Simulation summary

orthorhombic BaAl₂Si₃O₄N₄ (110) in Cmc2₁, Ba termination above N; r2SCAN; occupied surface-state energy relative to the VBM: 0.29 eV; depth of empty surface states below the conduction band minimum: 0.69 eV; direction-averaged surface stress (tensile positive): -0.7 N/m
triclinic AlVO₃ (010) in P1̄, O termination above Al; r2SCAN+U; occupied surface-state energy relative to the VBM: 0.19 eV; direction-averaged surface stress (tensile positive): -0.2 N/m
monoclinic Al₄TiO₈ (201̄) in C2/m, O termination above Al; r2SCAN; occupied surface-state energy relative to the VBM: 0.85 eV; direction-averaged surface stress (tensile positive): 1.5 N/m
Sr7GeN6 in Pbcn, (101) surface, ending in Sr over Sr and SrN; r2SCAN; occupied surface-state energy relative to the VBM: 0.15 eV; depth of empty surface states below the conduction band minimum: 0.78 eV; direction-averaged surface stress (tensile positive): 1.1 N/m